Calculations on Ba2(Se2O5)(SeO3) (space group P-1, No. 2) with r²SCAN yield a density of states effective mass for electrons of 6.3 m0, an effective density of states at the conduction band edge at room temperature of 4e+20 cm⁻³, an energy separation between the two lowest conduction bands of 0.49 eV, a mh of 9.7 m0, a valence band DOS mass of 9.7 m0 and an effective density of states at the valence band edge at room temperature of 7.6e+20 cm⁻³.

With r2SCAN+rVV10, we obtain for Ca3Cu2O4Br2 (space group I4/mmm, No. 139) a density of states effective mass for electrons of 3.1 m0, an effective density of states at the conduction band edge at room temperature of 1.4e+20 cm⁻³, an energy difference from the first conduction band to the next with the same spin of 0.00 eV, a mh of 0.51 m0, a valence band DOS mass of 2.9 m0 and an effective density of states at the valence band edge at room temperature of 1.2e+20 cm⁻³.

Calculations on Cs3Ir2H9 (space group P6_3/mmc, No. 194) with r²SCAN yield a density of states effective mass for electrons of 6.4 m0, an effective density of states at the conduction band edge at room temperature of 4.1e+20 cm⁻³, an energy separation between the two lowest conduction bands of 0.14 eV, a mh of 8.4 m0, a valence band DOS mass of 5.7 m0 and an effective density of states at the valence band edge at room temperature of 3.4e+20 cm⁻³.

With r2SCAN+rVV10, we obtain for SrYMnSe4 (space group P21/m) a density of states effective mass for electrons of 2.3 m0, an effective density of states at the conduction band edge at room temperature of 9e+19 cm⁻³, an energy difference from the first conduction band to the next with the same spin of 0.00 eV, a mh of 0.35 m0, a valence band DOS mass of 3.2 m0 and an effective density of states at the valence band edge at room temperature of 1.5e+20 cm⁻³.

With r2SCAN+rVV10, we obtain for C15H7NO3S (space group P-1, No. 2) a density of states effective mass for electrons of 6.8 m0, an effective density of states at the conduction band edge at room temperature of 4.4e+20 cm⁻³, an energy separation between the two lowest conduction bands of 0.03 eV, a mh of 8.4 m0, a valence band DOS mass of 7.8 m0 and an effective density of states at the valence band edge at room temperature of 5.5e+20 cm⁻³.

With r2SCAN+rVV10, we obtain for C14H11Cl3N4O2 (space group P-1, No. 2) a density of states effective mass for electrons of 6.7 m0, an effective density of states at the conduction band edge at room temperature of 4.4e+20 cm⁻³, an energy separation between the two lowest conduction bands of 0.01 eV, a mh of 10 m0, a valence band DOS mass of 12 m0 and an effective density of states at the valence band edge at room temperature of 1e+21 cm⁻³.

Calculations on AgTiWO6 (space group C2/c, No. 15) with r²SCAN yield a density of states effective mass for electrons of 4.1 m0, an effective density of states at the conduction band edge at room temperature of 2.1e+20 cm⁻³, an energy difference from the first conduction band to the next with the same spin of 0.00 eV, a mh of 1.5 m0, a valence band DOS mass of 2.5 m0 and an effective density of states at the valence band edge at room temperature of 1e+20 cm⁻³.

Calculations on TlInVBr6 (space group P-31c) with r2SCAN+U+rVV10 yield a density of states effective mass for electrons of 1.5 m0, an effective density of states at the conduction band edge at room temperature of 4.7e+19 cm⁻³, an energy difference from the first conduction band to the next with the same spin of 0.00 eV, a mh of 16 m0, a valence band DOS mass of 11 m0 and an effective density of states at the valence band edge at room temperature of 9.2e+20 cm⁻³.

Calculations on TbBi2O4Cl (space group P4/mmm, No. 123) with r²SCAN yield a density of states effective mass for electrons of 0.30 m0, an effective density of states at the conduction band edge at room temperature of 4.1e+18 cm⁻³, an energy separation between the two lowest conduction bands of 2.29 eV, a mh of 1.1 m0, a valence band DOS mass of 2.1 m0 and an effective density of states at the valence band edge at room temperature of 7.4e+19 cm⁻³.

With r2SCAN+rVV10, we obtain for Pb4SnSe5 (space group R-3m, No. 166) a density of states effective mass for electrons of 0.34 m0, an effective density of states at the conduction band edge at room temperature of 4.9e+18 cm⁻³, an energy separation between the two lowest conduction bands of 0.97 eV, a mh of 0.13 m0, a valence band DOS mass of 0.26 m0 and an effective density of states at the valence band edge at room temperature of 3.4e+18 cm⁻³.

Calculations on Sr3Te2S (space group P-3m1) with r2SCAN+rVV10 yield a density of states effective mass for electrons of 0.96 m0, an effective density of states at the conduction band edge at room temperature of 2.4e+19 cm⁻³, an energy separation between the two lowest conduction bands of 1.40 eV, a mh of 0.70 m0, a valence band DOS mass of 1.1 m0 and an effective density of states at the valence band edge at room temperature of 3e+19 cm⁻³.

Calculations on CaVO3 (space group P-1, No. 2) with r2SCAN+U yield a density of states effective mass for electrons of 1.1 m0, an effective density of states at the conduction band edge at room temperature of 3.1e+19 cm⁻³, an energy difference from the first conduction band to the next with the same spin of 0.71 eV, a mh of 4.5 m0, a valence band DOS mass of 18 m0 and an effective density of states at the valence band edge at room temperature of 1.8e+21 cm⁻³.

With r2SCAN+rVV10, we obtain for LiUBr6 (space group C2, No. 5) a density of states effective mass for electrons of 18 m0, an effective density of states at the conduction band edge at room temperature of 1.9e+21 cm⁻³, an energy difference from the first conduction band to the next with the same spin of 0.01 eV, a valence band DOS mass of 27 m0, an effective density of states at the valence band edge at room temperature of 3.4e+21 cm⁻³ and a valence-band separation Ev1 − Ev2 within the VBM spin channel of 0.26 eV.

Calculations on RbNa2NpBr6 (space group R3, No. 146) with r2SCAN+rVV10 yield a density of states effective mass for electrons of 22 m0, an effective density of states at the conduction band edge at room temperature of 2.5e+21 cm⁻³, an energy difference from the first conduction band to the next with the same spin of 0.10 eV, an absolute energy difference between the majority- and minority-spin conduction band edges of 0.79 eV, a valence band DOS mass of 14 m0 and an effective density of states at the valence band edge at room temperature of 1.3e+21 cm⁻³.

With r²SCAN, we obtain for LaCuTa2O7Cl (space group P4/mmm, No. 123) a density of states effective mass for electrons of 4.8 m0, an effective density of states at the conduction band edge at room temperature of 2.6e+20 cm⁻³, an energy difference from the first conduction band to the next with the same spin of 0.76 eV, a mh of 1.2 m0, a valence band DOS mass of 3.2 m0 and an effective density of states at the valence band edge at room temperature of 1.4e+20 cm⁻³.

Calculations on Sc3GaO6 (space group R-3, No. 148) with r²SCAN yield a density of states effective mass for electrons of 6.5 m0, an effective density of states at the conduction band edge at room temperature of 4.2e+20 cm⁻³, an energy separation between the two lowest conduction bands of 0.10 eV, a mh of 3.6 m0, a valence band DOS mass of 7.4 m0 and an effective density of states at the valence band edge at room temperature of 5.1e+20 cm⁻³.